DFT results

Formula	Symmetry	Functional	Remark	Net moment [μB/formula unit]
ScNb3C4	Cmmm	DFT (r2SCAN)	-	0.00
Pb3Zr6N4	P6_3/mmc	DFT (r2SCAN)	-	0.00
SrMgMnPt2	I-4m2	BLYP	not the ground state	4.28
Pb15FeS48	Cm	r2SCAN+rVV10	the magnetic order is undecided	4.00
lithium nickel phosphate	Pnma	r2SCAN+U	-	0.00
LiCr2MoO6	P1	DFT-PBE	-	0.00
Fe2SiGe	P21	DFT (r2SCAN)	other calculations of this phase find no net moment	2.38
calcium nitride fluoride	R-3m	DFT (r2SCAN)	-	0.00
Sr5In2Bi6	Pbam	r2SCAN+rVV10	-	0.00
TiNb3Al2C2	P3m1	DFT (r2SCAN)	-	0.00
Sr2Ca4PbSiO2	I4/mmm	DFT (r2SCAN)	-	0.00
Zn3BeS4	R3m	B3LYP	-	0.00